Simulation summary

We ran r²SCAN on hcp Sc (P63/mmc) and found that its unscreened intraband plasma energy is 3.18 eV, its unscreened plasma energy (minimum over polarisation directions) is 2.80 eV, its lowest-energy plasmon is 6.99 eV, its solar absorptivity of the opaque material is 46 %, its fraction of daylight transmitted by a 10-nm-thick film is 24 % and its hyperbolic bandwidth is 0.00 eV.

We ran r²SCAN on Ni₄Rh₃Zn (I4/mmm) and found that its unscreened intraband plasma energy is 4.46 eV, its unscreened plasma energy (minimum over polarisation directions) is 3.49 eV, its plasmonic quality factor −ε1/ε2 at 633 nm is 0.70, its solar absorptivity of the opaque material is 26 %, its fraction of daylight transmitted by a 10-nm-thick film is 16 % and its hyperbolic bandwidth is 0.00 eV.